Computed values

Compound; Space group; Theory; Remark; Result
Ta5W; Cmmm; PET-OMAD-S (machine-learned potential); -; "conventional cell volume 207.5 Å³; number of atoms in the cell 12"
CsDy2Ru6Ge4As2; I4/mmm; DFT (r2SCAN); -; "conventional cell volume 601.5 Å³; number of atoms in the cell 30; volume per atom 20.05 Å³"
WTiO4; Cmmm; MACE-MPA-0 (machine-learned potential); doubtful: it relaxed to a cell whose proportions differ from the given one's by over 8%; "conventional cell volume 138.7 Å³; number of formula units Z 2"
Mg7Sb; Fm-3m; DFT (r2SCAN); -; "conventional cell volume (32 atoms) 724.8 Å³; volume per atom 22.65 Å³"
thallium dichromate (Tl2Cr2O7); P-1; r2SCAN+rVV10; -; conventional cell volume (22 atoms) 350.5 Å³
TaNi2Zn; P4/mmm; DFT (r2SCAN); -; "conventional cell volume 51.24 Å³; number of formula units Z 1"
Y3ScIn4; Im-3m; DFT (r2SCAN); -; conventional cell volume (Z = 2) 408.5 Å³
ZnIn2; Cmmm; r2SCAN+D3(BJ); -; conventional cell volume (Z = 4) 261.0 Å³
Cu2CaSiTe4; Fmm2; DFT (r2SCAN); -; "conventional cell volume 945.6 Å³; number of formula units Z 4; volume per atom 29.55 Å³"
BaBiAsB2O7; R3; r2SCAN+D3(BJ)-ATM; -; "conventional cell volume (hexagonal axes, 36 atoms) 482.9 Å³; volume per atom 13.41 Å³"
Sr6In2O; Fm-3m; DFT (r2SCAN); -; "conventional cell volume 1217 Å³; number of atoms in the cell 36"
RbKNaP; P6_3mc; SevenNet-l3i5 (machine-learned potential); -; conventional cell volume (8 atoms) 264.4 Å³
V2C; Pbcn; HSEsol; -; "conventional cell volume (12 atoms) 124.0 Å³; volume per atom 10.33 Å³"
Ga4BAs5; I-4m2; DFT (r2SCAN); -; conventional cell volume (Z = 2) 415.9 Å³
BeCd3S4; P-43m; PET-OMat-S (machine-learned potential); -; "conventional cell volume (8 atoms) 181.2 Å³; volume per atom 22.65 Å³"
willemite-II silicon nitride; -; DFT (r2SCAN); -; conventional cell volume (Z = 4) 267.4 Å³
LuHgOS; Cmme; DFT (PBEsol); -; conventional cell volume (16 atoms) 291.2 Å³
YPaS4; C2/m; r2SCAN+rVV10; -; "conventional cell volume 323.2 Å³; number of formula units Z 2; volume per atom 26.93 Å³"
barium nickel fluoride (BaNiF4); Cmc2_1; PBE+D3; -; "conventional cell volume 355.7 Å³; number of atoms in the cell 24; volume per atom 14.82 Å³"
HoPtAs; P6_3/mmc; DFT (r2SCAN); -; conventional cell volume (Z = 4) 237.8 Å³
In2HfO3; Pnma; r2SCAN+rVV10; -; "conventional cell volume 466.3 Å³; number of formula units Z 4; volume per atom 19.43 Å³"
CdHgTe2; R3m; DFT (PBEsol); -; conventional cell volume (hexagonal axes, 12 atoms) 413.0 Å³
BaIr2Sb2; I4/mmm; r2SCAN+rVV10; -; "conventional cell volume 245.3 Å³; number of formula units Z 2; volume per atom 24.53 Å³"
Au2In3; P-3m1; DFT (PBEsol); -; "conventional cell volume 112.8 Å³; number of formula units Z 1"
Zr5C4Sb; P63/mmc; DFT (r2SCAN); -; "conventional cell volume 299.6 Å³; number of formula units Z 2"
LaPtCu4; P-6m2; DFT (PBEsol); -; "conventional cell volume 94.83 Å³; number of formula units Z 1; volume per atom 15.81 Å³"
MgZn2O3; P3m1; PET-OMAD-S (machine-learned potential); -; conventional cell volume (12 atoms) 142.2 Å³
Ir4SbAs3Te4; P1; DFT (PBEsol); -; conventional cell volume (Z = 1) 242.3 Å³
PtGaSi2; C2/m; DFT (r2SCAN); -; conventional cell volume (Z = 4) 268.6 Å³
Li2Au; I4/mcm; MACE-MPA-0 (machine-learned potential); -; "conventional cell volume (Z = 4) 223.2 Å³; volume per atom 18.60 Å³"
C10H5F5Fe; P2_1/m; rVV10; -; "conventional cell volume (42 atoms) 433.5 Å³; volume per atom 10.32 Å³"
HfGe3O8; Pm; SevenNet-l3i5 (machine-learned potential); -; "conventional cell volume 179.8 Å³; number of formula units Z 1"